First-principles data

DFT (r2SCAN) predicts that Mg5Ag (I4/mcm) has a ΔH_f of 0.0 eV per atom.
DFT (PBEsol) predicts that NaReN₃ (P1, #1) has a ΔH_f of 0.0 eV per atom.
DFT (r2SCAN) gives CaSnP2Se6 (P1) a ΔH_f of -0.7 eV per atom.
DFT (r2SCAN) gives YbPd2Sn (Fm-3m) a ΔH_f of -0.8 eV per atom.